{"formula": "clinopyroxene ZnSiO3", "sg": "C2/c", "case": "interstitial Zn", "xc": "r2SCAN with HSE06 band edges", "remark": "further charges may be stable", "(0/2+) thermodynamic transition level above the valence band edge [eV]": 4.49, "(0/2+) thermodynamic transition level below the conduction band edge [eV]": 1.06}
{"formula": "cubic Y2O3", "sg": "Ia-3", "case": "Sr on Y's site, site 8a at 0 0 0", "xc": "r2SCAN with HSE06 band edges", "remark": "further charges may be stable", "(-/0) thermodynamic transition level above the valence band edge [eV]": 1.03, "(-/0) thermodynamic transition level below the conduction band edge [eV]": 4.62}
{"formula": "Bi2OS2", "sg": "P4/nmm, tetragonal", "case": "S self-interstitial (S_i)", "xc": "r2SCAN+rVV10 with HSE06 band edges", "(0/4+) thermodynamic transition level above the valence band edge [eV]": 0.59, "(0/4+) thermodynamic transition level below the conduction band edge [eV]": 0.70}
{"formula": "LaRhO3", "sg": "Pnma", "case": "interstitial H", "xc": "HSE06", "(0/+) thermodynamic transition level above the valence band edge [eV]": 1.71, "(0/+) thermodynamic transition level below the conduction band edge [eV]": 0.43}
{"formula": "spinel In2ZnO4", "sg": "Fd-3m, cubic", "case": "Al on the Zn site (Al_Zn)", "xc": "HSE06", "(0/+) thermodynamic transition level above the valence band edge [eV]": 2.92, "(0/+) thermodynamic transition level below the conduction band edge [eV]": 0.03}
{"formula": "CaGe4O9", "sg": "C2, monoclinic", "case": "Ca-on-Ge antisite (Ca_Ge), on the 4c site with fractional coordinates (0.22, 0.29, 0.32)", "xc": "r2SCAN with HSE06 band edges", "remark": "further charges may be stable", "(+/2+) thermodynamic transition level above the valence band edge [eV]": 1.13, "(+/2+) thermodynamic transition level below the conduction band edge [eV]": 4.04, "(-/+) thermodynamic transition level above the valence band edge [eV]": 1.74, "(-/+) thermodynamic transition level below the conduction band edge [eV]": 3.43, "(2-/-) thermodynamic transition level above the valence band edge [eV]": 2.08, "(2-/-) thermodynamic transition level below the conduction band edge [eV]": 3.08}
{"formula": "ScCuSb2S5", "sg": "Cmc2_1, orthorhombic", "case": "Sb-on-Sc antisite (Sb_Sc)", "xc": "HSE06", "remark": "further charges may be stable", "(0/2+) thermodynamic transition level above the valence band edge [eV]": 0.25, "(0/2+) thermodynamic transition level below the conduction band edge [eV]": 1.32}
{"formula": "Au3ScO6", "sg": "P-1", "case": "N on O's site, site 2i at 0.32 0.65 0.67", "xc": "HSE06", "(-/0) thermodynamic transition level above the valence band edge [eV]": 2.17, "(-/0) thermodynamic transition level below the conduction band edge [eV]": 0.37}